Simulation summary

Calculations on amorphous Zr54Ni21Cu17Si8 with DFT-r2SCAN (remark: a learned potential made the glass; not converged) yield a Seebeck coefficient α (T = 300 K) of 1.4 μV/K.
Calculations on melt-quenched amorphous Al5W28Zr67 with DFT-r2SCAN (remark: a learned potential made the glass; some cells are partly ordered; not converged) yield a Seebeck coefficient α (T = 300 K) of 2.1 μV/K.
With DFT-r2SCAN, we obtain for melt-quenched amorphous B38Mo62 (remark: a learned potential made the glass; not converged) a Seebeck coefficient α (T = 300 K) of -0.6 μV/K.